DFT results

Q: What does r²SCAN give for Zr3GeB (space group No. 63)?
A: The imaginary dielectric function ε_2 (interband only) at 3 eV is 14 and the imaginary dielectric function ε_2 (interband only) at 5 eV is 9.7.

Q: What does r2SCAN+rVV10 give for Ba3Pt2Sb4 (space group C2/m)?
A: The imaginary dielectric function ε_2 (interband only) at 0.5 eV is 33, the imaginary dielectric function ε_2 (interband only) at 0.75 eV is 33, the imaginary dielectric function ε_2 (interband only) at 1 eV is 22, the imaginary dielectric function ε_2 (interband only) at 1.25 eV is 17, the imaginary dielectric function ε_2 (interband only) at 1.5 eV is 15 and the imaginary dielectric function ε_2 (interband only) at 2 eV is 12.

Q: What does r²SCAN give for LaMgCu2 (space group No. 59)?
A: The imaginary dielectric function ε_2 (interband only) at 3 eV is 8.9 and the imaginary dielectric function ε_2 (interband only) at 5 eV is 7.6.

Q: What does r²SCAN give for Sr2PdAu4Ga3 (space group P-4m2)?
A: The imaginary dielectric function ε_2 (interband only) at 0.5 eV is 91, the imaginary dielectric function ε_2 (interband only) at 0.75 eV is 44, the imaginary dielectric function ε_2 (interband only) at 1 eV is 27, the imaginary dielectric function ε_2 (interband only) at 1.25 eV is 22, the imaginary dielectric function ε_2 (interband only) at 1.5 eV is 19 and the imaginary dielectric function ε_2 (interband only) at 2 eV is 14.

Task: estimate the r²SCAN result for BaAu4Ga4 (space group No. 137).
Answer: imaginary dielectric function ε_2 (interband only) at 0.5 eV 102, imaginary dielectric function ε_2 (interband only) at 0.75 eV 70, imaginary dielectric function ε_2 (interband only) at 1 eV 44, imaginary dielectric function ε_2 (interband only) at 1.25 eV 29, imaginary dielectric function ε_2 (interband only) at 1.5 eV 22 and imaginary dielectric function ε_2 (interband only) at 2 eV 19

Task: estimate the r²SCAN result for BaHg2Tl2 (space group No. 136).
Answer: imaginary dielectric function ε_2 (interband only) at 3 eV 12 and imaginary dielectric function ε_2 (interband only) at 5 eV 2.9

Q: What does r²SCAN give for Ta2GaSb3 (space group No. 115)?
A: The imaginary dielectric function ε_2 (interband only) at 3 eV is 21 and the imaginary dielectric function ε_2 (interband only) at 5 eV is 21.

Q: What does r²SCAN give for Ni2CuGe4 (space group R-3m)?
A: The imaginary dielectric function ε_2 (interband only) at 0.5 eV is 81, the imaginary dielectric function ε_2 (interband only) at 0.75 eV is 37, the imaginary dielectric function ε_2 (interband only) at 1 eV is 27, the imaginary dielectric function ε_2 (interband only) at 1.25 eV is 31, the imaginary dielectric function ε_2 (interband only) at 1.5 eV is 28 and the imaginary dielectric function ε_2 (interband only) at 2 eV is 19.